Simulation summary

* Ti$_{2}$LaBa$_{3}$O$_{9}$ (space group P-3m1, no. 164): DFT-r2SCAN electron occupation of the 5p subshell per barium atom 5.9, normalized first moment of the occupied Ba 5p projected density of states about E$_{F}$ -10.78 eV, electron occupation of the 5d subshell per lanthanum atom 1.3, normalized first moment of the occupied La 5d projected density of states about E$_{F}$ -2.54 eV, electron occupation of the 4f subshell per lanthanum atom 0.3, normalized first moment of the occupied La 4f projected density of states about E$_{F}$ -1.49 eV
* La2Ir4BiSb3 (space group P-4m2, #115): DFT-r2SCAN electron occupation of the 5p subshell per antimony atom 3.3, normalized first moment of the occupied Sb 5p projected density of states about E$_{F}$ -4.32 eV
* KPu2F6 (space group I4/mmm): r²SCAN+U electron occupation of the 3p subshell per potassium atom 6.0, normalized first moment of the occupied K 3p projected density of states about E$_{F}$ -15.22 eV, electron occupation of the 6d subshell per plutonium atom 0.8, normalized first moment of the occupied Pu 6d projected density of states about E$_{F}$ -8.21 eV, electron occupation of the 5f subshell per plutonium atom 5.6, normalized first moment of the occupied Pu 5f projected density of states about E$_{F}$ -1.43 eV
* Sn$_{3}$Fe$_{2}$Mn (space group Cmmm, no. 65): DFT-r2SCAN electron occupation of the 5p subshell per tin atom 2.9, normalized first moment of the occupied Sn 5p projected density of states about E$_{F}$ -3.49 eV
* NaTlGeCl4 (space group P21/m): r²SCAN+rVV10 electron occupation of the 6s subshell per thallium atom 1.9, occupied Tl 6s band centre relative to the VBM -3.31 eV, electron occupation of the 6p subshell per thallium atom 0.8, electron occupation of the 4s subshell per germanium atom 1.8, occupied Ge 4s band centre relative to the VBM -5.26 eV, electron occupation of the 4p subshell per germanium atom 1.7
* KH$_{2}$PO$_{3}$S (space group Cm, no. 8): DFT-r2SCAN electron occupation of the 2p subshell per oxygen atom 5.0, occupied O 2p band centre relative to the VBM -4.11 eV, electron occupation of the 3p subshell per sulfur atom 4.8, occupied S 3p band centre relative to the VBM -0.83 eV
* Mo$_{2}$LuCsO$_{8}$ (space group P-3m1, no. 164): DFT-r2SCAN electron occupation of the 5p subshell per cesium atom 6.0, occupied Cs 5p band centre relative to the VBM -5.39 eV, electron occupation of the 5d subshell per lutetium atom 1.1, occupied Lu 5d band centre relative to the VBM -2.42 eV, electron occupation of the 4f subshell per lutetium atom 14, occupied Lu 4f band centre relative to the VBM -1.03 eV
* Cu$_{2}$RaO$_{4}$ (space group I4$_{1}$/a, no. 88): DFT-r2SCAN electron occupation of the 3d subshell per copper atom 9.0, occupied Cu 3d band centre relative to the VBM -3.01 eV, electron occupation of the 2p subshell per oxygen atom 5.1, occupied O 2p band centre relative to the VBM -2.46 eV
* Pt$_{2}$La$_{6}$AsSe$_{3}$ (space group C2/m, no. 12): r²SCAN+rVV10 electron occupation of the 5d subshell per lanthanum atom 2.0, normalized first moment of the occupied La 5d projected density of states about E$_{F}$ -2.92 eV, electron occupation of the 4f subshell per lanthanum atom 0.2, normalized first moment of the occupied La 4f projected density of states about E$_{F}$ -2.64 eV, electron occupation of the 5d subshell per platinum atom 8.9, normalized first moment of the occupied Pt 5d projected density of states about E$_{F}$ -3.75 eV
* Gd$_{3}$O$_{4}$Cl (space group Cmcm, no. 63): DFT-r2SCAN electron occupation of the 5d subshell per gadolinium atom 1.2, occupied Gd 5d band centre relative to the VBM -2.07 eV, electron occupation of the 4f subshell per gadolinium atom 7.1, occupied Gd 4f band centre relative to the VBM -2.03 eV, electron occupation of the 2p subshell per oxygen atom 4.9, occupied O 2p band centre relative to the VBM -1.50 eV
* WLaO$_{4}$Cl (space group Pnma, no. 62): DFT-r2SCAN electron occupation of the 5d subshell per lanthanum atom 1.1, occupied La 5d band centre relative to the VBM -2.62 eV, electron occupation of the 4f subshell per lanthanum atom 0.2, occupied La 4f band centre relative to the VBM -1.68 eV, electron occupation of the 5d subshell per tungsten atom 3.1, occupied W 5d band centre relative to the VBM -3.95 eV
* LaCu3O4 (space group Pm-3n): r²SCAN+U electron occupation of the 5d subshell per lanthanum atom 1.3, normalized first moment of the occupied La 5d projected density of states about E$_{F}$ -4.72 eV, electron occupation of the 4f subshell per lanthanum atom 0.3, normalized first moment of the occupied La 4f projected density of states about E$_{F}$ -3.28 eV, electron occupation of the 3d subshell per copper atom 9.4, normalized first moment of the occupied Cu 3d projected density of states about E$_{F}$ -4.02 eV
* NaCsB$_{2}$Cl$_{8}$ (space group P-3, no. 147): r²SCAN+rVV10 electron occupation of the 5p subshell per cesium atom 6.0, occupied Cs 5p band centre relative to the VBM -5.65 eV, electron occupation of the 2p subshell per boron atom 2.1, electron occupation of the 3p subshell per chlorine atom 5.3, occupied Cl 3p band centre relative to the VBM -1.57 eV
* AlZnLa (space group Ima2, no. 46): DFT-r2SCAN electron occupation of the 3p subshell per aluminum atom 2.4, normalized first moment of the occupied Al 3p projected density of states about E$_{F}$ -2.29 eV
* Ga$_{3}$IrY (space group Pm-3m, no. 221): DFT-r2SCAN electron occupation of the 4p subshell per gallium atom 2.1, normalized first moment of the occupied Ga 4p projected density of states about E$_{F}$ -3.79 eV
* AuIn8Bi2 (space group C2/m): DFT-r2SCAN electron occupation of the 5d subshell per gold atom 9.6, normalized first moment of the occupied Au 5d projected density of states about E$_{F}$ -5.29 eV, electron occupation of the 5s subshell per indium atom 1.3, normalized first moment of the occupied In 5s projected density of states about E$_{F}$ -5.01 eV, electron occupation of the 5p subshell per indium atom 1.8, normalized first moment of the occupied In 5p projected density of states about E$_{F}$ -3.48 eV
* C15 Cr$_{2}$Nb (space group Fd-3m, no. 227): DFT-r2SCAN electron occupation of the 4d subshell per niobium atom 4.1, normalized first moment of the occupied Nb 4d projected density of states about E$_{F}$ -2.40 eV, electron occupation of the 3d subshell per chromium atom 5.2, normalized first moment of the occupied Cr 3d projected density of states about E$_{F}$ -2.13 eV
* erbium monosilicate (space group P2$_{1}$/c, no. 14): DFT-r2SCAN electron occupation of the 5d subshell per erbium atom 1.2, occupied Er 5d band centre relative to the VBM -2.72 eV, electron occupation of the 3p subshell per silicon atom 0.9, occupied Si 3p band centre relative to the VBM -3.95 eV, electron occupation of the 2p subshell per oxygen atom 5.0, occupied O 2p band centre relative to the VBM -2.22 eV
* infinite-layer FeSrO$_{2}$: r²SCAN+U electron occupation of the 3d subshell per iron atom 6.1, occupied Fe 3d band centre relative to the VBM -3.97 eV, electron occupation of the 2p subshell per oxygen atom 5.3, occupied O 2p band centre relative to the VBM -2.91 eV
* In$_{4}$Cu$_{2}$Ca$_{3}$ (space group C2/m, no. 12): DFT-r2SCAN electron occupation of the 3d subshell per copper atom 9.8, normalized first moment of the occupied Cu 3d projected density of states about E$_{F}$ -2.67 eV, electron occupation of the 5s subshell per indium atom 1.3, normalized first moment of the occupied In 5s projected density of states about E$_{F}$ -5.51 eV, electron occupation of the 5p subshell per indium atom 2.8, normalized first moment of the occupied In 5p projected density of states about E$_{F}$ -1.98 eV
* NiMgLa$_{2}$O$_{6}$ (space group C2/m, no. 12): r²SCAN+U electron occupation of the 2p subshell per oxygen atom 4.9, occupied O 2p band centre relative to the VBM -1.98 eV
* LaNiRhSb2 (space group P4/nmm): DFT-r2SCAN electron occupation of the 4d subshell per rhodium atom 8.4, normalized first moment of the occupied Rh 4d projected density of states about E$_{F}$ -2.61 eV, electron occupation of the 5s subshell per antimony atom 1.5, normalized first moment of the occupied Sb 5s projected density of states about E$_{F}$ -10.08 eV, electron occupation of the 5p subshell per antimony atom 3.4, normalized first moment of the occupied Sb 5p projected density of states about E$_{F}$ -3.83 eV
* Sr2Ac3PaN6 (space group C2/m, #12): DFT-r2SCAN electron occupation of the 6d subshell per actinium atom 1.5, occupied Ac 6d band centre relative to the VBM -1.93 eV, electron occupation of the 5f subshell per actinium atom 0.5, occupied Ac 5f band centre relative to the VBM -2.21 eV, electron occupation of the 6d subshell per protactinium atom 2.2, occupied Pa 6d band centre relative to the VBM -2.23 eV
* AcO$_{3}$H$_{3}$ (space group P6$_{3}$/m, no. 176): DFT-r2SCAN electron occupation of the 1s subshell per hydrogen atom 0.3, occupied H 1s band centre relative to the VBM -4.94 eV
* GaPd$_{2}$Sb (space group P2$_{1}$/c, no. 14): DFT-r2SCAN electron occupation of the 4d subshell per palladium atom 9.3, normalized first moment of the occupied Pd 4d projected density of states about E$_{F}$ -3.70 eV, electron occupation of the 4s subshell per gallium atom 1.2, normalized first moment of the occupied Ga 4s projected density of states about E$_{F}$ -6.72 eV, electron occupation of the 4p subshell per gallium atom 2.0, normalized first moment of the occupied Ga 4p projected density of states about E$_{F}$ -3.71 eV
* La3NiSi3 (space group C2/m): DFT-r2SCAN electron occupation of the 3p subshell per silicon atom 2.8, normalized first moment of the occupied Si 3p projected density of states about E$_{F}$ -2.58 eV
* WTe3O12 (space group P-1): DFT-r2SCAN electron occupation of the 5d subshell per tungsten atom 3.0, occupied W 5d band centre relative to the VBM -4.32 eV, electron occupation of the 5s subshell per tellurium atom 0.6, occupied Te 5s band centre relative to the VBM -10.00 eV, electron occupation of the 5p subshell per tellurium atom 1.2, occupied Te 5p band centre relative to the VBM -5.92 eV
* InCuRu$_{2}$Sc$_{4}$ (space group R-3m, no. 166): DFT-r2SCAN electron occupation of the 3d subshell per scandium atom 1.8, normalized first moment of the occupied Sc 3d projected density of states about E$_{F}$ -1.98 eV, electron occupation of the 4d subshell per ruthenium atom 7.5, normalized first moment of the occupied Ru 4d projected density of states about E$_{F}$ -2.02 eV, electron occupation of the 3d subshell per copper atom 9.7, normalized first moment of the occupied Cu 3d projected density of states about E$_{F}$ -3.39 eV
* NpOCl$_{3}$ (space group P4$_{2}$/mnm, no. 136): r²SCAN+rVV10 electron occupation of the 3p subshell per chlorine atom 5.2, occupied Cl 3p band centre relative to the VBM -1.88 eV
* Pb2RuCl8 (space group C2/m): r²SCAN+rVV10 electron occupation of the 6s subshell per lead atom 2.0, occupied Pb 6s band centre relative to the VBM -6.58 eV, electron occupation of the 6p subshell per lead atom 1.2, electron occupation of the 4d subshell per ruthenium atom 6.3, occupied Ru 4d band centre relative to the VBM -3.25 eV, electron occupation of the 3p subshell per chlorine atom 5.4
* Al$_{3}$Pd$_{2}$MnTi$_{3}$ (space group P-62m, no. 189): DFT-r2SCAN electron occupation of the 3p subshell per aluminum atom 2.5, normalized first moment of the occupied Al 3p projected density of states about E$_{F}$ -3.31 eV
* TlCd3(CO3)4 (space group R32): DFT-r2SCAN electron occupation of the 6s subshell per thallium atom 1.4, occupied Tl 6s band centre relative to the VBM -3.63 eV, electron occupation of the 6p subshell per thallium atom 0.7, occupied Tl 6p band centre relative to the VBM -5.30 eV, electron occupation of the 4d subshell per cadmium atom 10, occupied Cd 4d band centre relative to the VBM -7.11 eV